First-principles data

Cs₂WBr₆ (cesium hexabromotungstate(IV)) in Fm3̄m | vdW-DF-cx | cell volume V (Z = 4) 1189 Å³
C2 N2 V3 W1 in P6̄m2 | r2SCAN meta-GGA (remark: doubtful) | cell volume V 75.72 Å³ | number of atoms in the cell 8 | volume per atom 9.464 Å³
Cs3TaSe4 in I-42m | GAM | cell volume V 845.7 Å³ | number of formula units Z 2
HfWNbC3 in P3m1 | PET-OMAD-S (machine-learned potential) | cell volume V 66.61 Å³ | number of atoms in the cell 6 | volume per atom 11.10 Å³